Ag6MgBr8 (Fm-3m) / HSE06 hybrid DFT / theoretical direct band gap 2.19 eV / theoretical band gap including spin-orbit coupling 2.14 eV
Ca4BiI5 (C2/m) / HSE06 hybrid DFT / theoretical direct band gap 2.01 eV / theoretical band gap including spin-orbit coupling 1.68 eV / theoretical E_g^dir (with SOC) 1.76 eV